Computed values

Task: estimate the DFT-PBEsol result for Ti₂N₂O (#36).
Answer: volume of the conventional unit cell (20 atoms) 324.7 Å³

Task: estimate the DFT-HSE06 result for Mg₃WO₆ (#146).
Answer: volume of the conventional unit cell (hexagonal axes) 314.7 Å³ and number of formula units Z 3

Q: What does DFT-PBEsol give for Li₂SnS₃ (#9)?
A: The volume of the conventional unit cell is 522.2 Å³ and the number of formula units Z is 4.

Task: estimate the vdW-DF3-opt1 result for Mo₃In (#123).
Answer: volume of the conventional unit cell 67.43 Å³ and number of formula units Z 1